First-principles data

Crystal & Space group & Theory & Remark & Result \\
\hline
ZnGa2SiP4 & I-42m & G0W0 with the Wannier-Mott model (from r2SCAN) & with the binding by the Wannier-Mott model & theoretical optical band gap (G0W0-BSE) 2.27 eV; lowest direct exciton energy (G0W0+BSE) 2.27 eV \\
C$_{5}$H$_{5}$N$_{3}$S$_{3}$ & C2/c, no. 15 & G0W0 with the Bethe-Salpeter equation (from r2SCAN) & - & theoretical optical band gap (G0W0-BSE) 2.70 eV; lowest direct exciton energy (G0W0+BSE) 2.77 eV; theoretical electron–hole binding energy counted in the optical gap E$_{opt}$ 1.55 eV; lowest singlet exciton binding energy based on G0W0 quasiparticle energies 1.55 eV \\